First-principles data

Calculations on MgZnHfO4 [Imma] (at 600 K) with DFT-r2SCAN yield a single-grain lattice thermal conductivity κ<sub>l</sub> (a axis, 100 nm grain) of 3.4 W/(m·K), an intragrain lattice thermal conductivity along b for a grain size of 100 nm of 4.5 W/(m·K) and an intragrain lattice thermal conductivity along c for a grain size of 100 nm of 2.9 W/(m·K).